MnTaO₂F₄ (P1); r2SCAN+U; magnetic moment 0.00 μB/formula unit
CoCu (R-3m); PBEsol (remark: other calculations of this phase find no net moment); magnetic moment 1.56 μB per formula unit
Li₂MnV₃O₈ (P31c); r2SCAN (remark: another spin order may be lower); total magnetic moment per formula unit 7.99 μB
HfCrO₄ (P2₁/c); r2SCAN (remark: another spin order may be lower); total spin moment 2.00 μB per formula unit
YUAsO (P4/nmm); r2SCAN; magnetic moment 0.00 μB/formula unit
MgCoC (P3); r2SCAN (remark: the magnetic order is undecided); total spin moment 1.6 μB/formula unit
Sn₂P₂S₆ (R3̄); r2SCAN+rVV10; net magnetic moment 0.00 μB per formula unit
BaRuB (P4/nmm); LDA; M_tot per f.u. 0.00 μ_B
CrCo₄Al₃ (P4/mmm); r2SCAN (remark: another spin order may be lower); magnetic moment 3.64 μB per formula unit
Pd₅B₂ (P3̄m1); r2SCAN; total spin moment 0.00 μB/formula unit
Mo₂FeB₂ (P4/mbm); r2SCAN; net moment per formula unit 0.00 μB
CaFeCO₄ (Cccm); r2SCAN; total spin moment 0.00 μB per formula unit
Be2PH (R-3m); r2SCAN+rVV10; net magnetic moment 0.00 μB/formula unit
Y2CuPdO6 (P21/c); r2SCAN; total magnetic moment 1.0 μB/formula unit
Co₃Ni (P6₃/mmc); r2SCAN; total spin moment 6.06 μB per formula unit
NbFeCoIn (F4̄3m); r2SCAN; total magnetic moment 0.00 μB per formula unit
MoOCl₂ (C2/m); r2SCAN+rVV10 (remark: the magnetic order is undecided); total spin moment 0.00 μB per formula unit
Ca₂NiAl₄Sn₂ (I4/mmm); r2SCAN; magnetic moment 0.00 μB per formula unit
TiMoGe (P4/nmm); r2SCAN; total magnetic moment 0.00 μB/formula unit
Ta₃Nb₂C₄N (C2/m); r2SCAN; total magnetic moment 0.00 μB per formula unit
NiGeO₃ (Cmcm); PBEsol (remark: another spin order may be lower); magnetic moment per formula unit 2.0 μB
AgAlSnTe₄ (I4̄); HSE06; total magnetic moment per formula unit 0.00 μB
GaV₃O₉ (C2/c); r2SCAN+U; net magnetic moment 0.00 μB per formula unit
InGaP₂ (Pmc2₁); HSE06; magnetic moment 0.00 μB per formula unit